LuScTa2O8 (P2, no. 3); PBEsol; V/N 12 Å³ per atom
Al0.8125Ga0.1875As/GaAs on GaAs(001); HSE06 + spin-orbit coupling; conduction-band edge of GaAs above that of Al0.8125Ga0.1875As -0.188 eV; valence-band edge of Al0.8125Ga0.1875As above that of GaAs -0.475 eV; calculated band gap E_g of Al0.8125Ga0.1875As 1.97 eV; calculated band gap E_g of GaAs 1.30 eV
LiInHfBr6 (P-31c); r²SCAN+rVV10; nearest-neighbour Hf–Br distance 2.61 Å; nearest-neighbour Li–Br distance 2.71 Å; nearest-neighbour In–Br distance 3.20 Å
Ta2PtPd4(100) surface (C2/m, no. 12), 8.9 Å film; r²SCAN+SOC; density of electronic states g(E) within roughly 0.2 eV on either side of the Fermi level 0.635 states/eV per atom
Mg3Pt3CuZn2 (P-62m, no. 189); r2SCAN; unscreened Drude plasma energy 5.74 eV; smallest principal value of unscreened ħω_p 5.16 eV; lowest plasmon excitation energy 14.44 eV; quasi-static Q_LSPR (−ε_1/ε_2) at 633 nm 0.60; percentage of solar radiation absorbed by an opaque slab 36 %
Cr(110) on NaCl(001) (rock salt structure); r²SCAN+rVV10 with HSE06 band edges; electron injection barrier 1.86 eV
FeRh8 (I4/mmm, no. 139); r2SCAN; d(log moment)/d(log volume) 1.27; bulk modulus B 261 GPa
Gd7InNb8O32 (C2, no. 5); r2SCAN; bulk modulus 146 GPa